First-principles data

formula, space group, theory, remark, result
F6In2Si, Fm-3m, r2SCAN, has imaginary modes, "lowest phonon frequency ω_min (imaginary shown as negative) -18 cm-1; highest phonon frequency ω_max 757 cm-1; ωLO,max at Γ 757 cm-1"
cubic BaS (100)/trigonal GeO2 (10-11), -, r2SCAN+rVV10, -, shortest interatomic distance across the interface 2.21 Å